DFT results

crystal; symmetry; system; method; remark; formation energy [eV]
Nb14WPt; Cmmm; neutral Nb vacancy (site 2 of 6), 32-atom cell, from the pure elements; HSE06; doubtful: it includes the strain energy of another functional's geometry; 3.17
V5Ga2Si; Fmmm; neutral Ga vacancy, 32-atom cell, from the pure elements; r2SCAN; -; 2.03
titanium tantalum silicide (TiTaSi); P31m; neutral Ti-on-Ta antisite defect, 27-atom supercell, elemental reference states; SOGGA11; doubtful: it includes the strain energy of another functional's geometry; -0.50
Y3GeTe2; P-3m1; neutral H interstitial defect, 24-atom supercell, elemental reference states; PET-OMAD-S (machine-learned potential); -; 0.06
intermetallic LaY4Al5; P4/mmm; neutral Y monovacancy (site 1 of 2), 40-atom supercell, elemental reference states; r2SCAN; -; 1.68
TaNb14Sn; P4/mmm; neutral Nb vacancy (site 2 of 5), 32-atom cell, from the pure elements; r2SCAN; -; 2.31
Cd3ZnSe2Te2; R3m; neutral Cd monovacancy (next to 3 Se and 1 Te), 32-atom supercell, elemental reference states; r2SCAN+D4; -; 3.39
magnesium scandium aluminum oxide (MgScAlO4); Imma; neutral F interstitial defect, 28-atom supercell, elemental reference states; HSE06; doubtful: it includes the strain energy of another functional's geometry; 1.35
Ruddlesden-Popper Sr3Mn2O7; -; neutral Mn monovacancy, 48-atom supercell, elemental reference states; BEEF-vdW; "not the ground state; doubtful: it includes the strain energy of another functional's geometry"; 7.41
indium gallium aluminum arsenide (In4Ga3AlAs8); Pm; neutral Ga monovacancy (site 1 of 3), 32-atom supercell, elemental reference states; SOGGA; doubtful: it includes the strain energy of another functional's geometry; 3.17
intermetallic Y3Ir2NiAl3; P31m; neutral Y monovacancy, 27-atom supercell, elemental reference states; PET-OMAD-S (machine-learned potential); -; 3.85
intermetallic Au3In4; C2/m; neutral In monovacancy (6-fold site), in the gold-rich limit, using a cell of 28 atoms; PET-OMAD-S (machine-learned potential); doubtful; 1.16
intermetallic Zr6RuIn; R-3; neutral In self-interstitial, 32-atom supercell, elemental reference states; PET-OMat-S (machine-learned potential); -; 1.48
intermetallic Ti5TaAl6; Cmmm; neutral Ti monovacancy (next to 8 Al, 1 Ta and 3 Ti), 36-atom supercell, elemental reference states; HSE06; doubtful: it includes the strain energy of another functional's geometry; 2.41
Ca3Pd4As4; Immm; neutral Pd vacancy, site 4i at 0 0 0.25, Pd-rich; r2SCAN; -; 1.00
In5Al3As8; P222; neutral Al-on-In antisite (site 3 of 4), 32-atom cell, from the pure elements; r2SCAN; -; -0.49
zirconium titanium vanadium nitride (ZrTi2VN4); F222; neutral Ti monovacancy (site 2 of 2), 32-atom supercell, elemental reference states; r2SCAN; -; 2.84
intermetallic Ag4SnBi; F-43m; neutral Ag monovacancy, 24-atom supercell, elemental reference states; PET-MAD-S 1.6 (machine-learned potential); -; 0.49
barium hafnium oxide (Ba2Hf7O16); R-3; neutral O monovacancy, Wyckoff 6c, x = 0, y = 0, z = 0.43, oxygen-rich; r2SCAN; -; 6.60
strontium lanthanum scandium selenide (Sr3La3ScSe8); R-3m; neutral Sr monovacancy, 30-atom supercell, elemental reference states; PBEsol; -; 2.58
intermetallic NbW5Mo2; I4/mmm; neutral Nb-on-Mo antisite defect, 32-atom supercell, elemental reference states; PBEsol; -; -0.19
BaCaZnS3; Cmcm; neutral Ca vacancy, 36-atom cell, from the pure elements; HSE06; doubtful: it includes the strain energy of another functional's geometry; 8.18
PtAl4Si; P4/mmm; neutral Pt vacancy, 24-atom cell, from the pure elements; PET-OMat-S (machine-learned potential); -; 4.42
Ga4GeSb2Te; I-42m; neutral Ga vacancy, Ga-rich; r2SCAN+rVV10; -; 2.21